DFT results

1. NbMo2O6 in P42/mnm, -1.5% biaxial strain in the (100) plane: PBEsol+DMFT Sommerfeld coefficient γ 9.801 mJ/(mol K²)
2. hexagonal Ni<sub>2</sub>Co<sub>3</sub>Pd in P-6m2, #187, (11-20) biaxial strain, ε<sub>∥</sub> = -1.5%, ε<sub>⊥</sub> = 0: PBEsol+DMFT Sommerfeld coefficient γ 137.70 mJ/(mol K²)